DFT results

Compound  Symmetry  Functional  Result
C10H12N4O  P2/c  r2SCAN+rVV10  cell volume 484.9 Å³; number of formula units Z 2
barium lanthanum copper selenide BaLaCuSe3  Pnma  r2SCAN+rVV10  cell volume (24 atoms) 629.5 Å³